Computed values

According to PBE, Fe₂CoAu in P4/mmm, No. 123 (remark: another spin order may be lower) has a total spin moment per formula unit of 7.26 μB.
According to r²SCAN, Fe₂As₃ in R3̄c, No. 167 has a magnetic moment of 0.00 μB per formula unit.